HfSc3Ti4P4 (I4mm) was studied in r2SCAN+SOC, where its unit cell volume (24 atoms) equals 393.6 Å³ and its volume per atom equals 16.40 Å³. AsF4K (C2) was studied in SevenNet-l3i5 (machine-learned potential), where its volume of the unit cell equals 219.0 Å³ and its number of formula units Z equals 2. Hf4Os3Si (Im-3m) was studied in r²SCAN, where its unit-cell volume (Z = 2) equals 275.5 Å³. ZnFeF5·2H2O (Imma) was studied in r2SCAN+U, where its unit cell volume (Z = 4) equals 522.1 Å³ and its volume per atom equals 10.04 Å³. Within DFT-LDA, FeLa2O6Ti (P4/mmm) is found to have a unit-cell volume (Z = 1) of 110.8 Å³. Within r²SCAN, C40 CrSi2 is found to have a unit cell volume (Z = 3) of 104.3 Å³. Within r2SCAN+rVV10, In3Se2S2 (C2/m) is found to have a volume of the unit cell (Z = 2) of 329.6 Å³. Within AM05, NaAlPH (P63mc) is found to have a unit cell volume (8 atoms) of 140.2 Å³. Zr3Ir (I-42m) was studied in r²SCAN, where its conventional cell volume equals 665.3 Å³ and its number of formula units Z equals 8. Within MACE-MPA-0 (machine-learned potential), AlCu2 (Fm-3m) is found to have a unit-cell volume of 185.2 Å³, a number of atoms in the cell of 12 and a volume per atom of 15.44 Å³. Within MACE-MPA-0 (machine-learned potential), BaGa4Pt2Rh (R-3m) is found to have a volume of the unit cell (hexagonal axes, Z = 3) of 474.8 Å³. PbPtY (P-62m) was studied in GGA-PBE, where its cell volume (Z = 3) equals 208.2 Å³. AlBSb2 (P-4m2) was studied in MACE-MPA-0 (machine-learned potential), where its volume of the conventional unit cell (Z = 1) equals 95.06 Å³ and its volume per atom equals 23.76 Å³. La2(SO4)(SeO3)2 (C2/c) was studied in r²SCAN, where its volume of the conventional unit cell equals 859.2 Å³ and its number of atoms in the cell equals 60. Bi2Cd (I4_122) was studied in r2SCAN+rVV10, where its volume of the unit cell (12 atoms) equals 407.6 Å³ and its volume per atom equals 33.97 Å³. hcp Au (P63/mmc) was studied in EAM (force field), where its unit cell volume equals 33.94 Å³ and its number of atoms in the cell equals 2.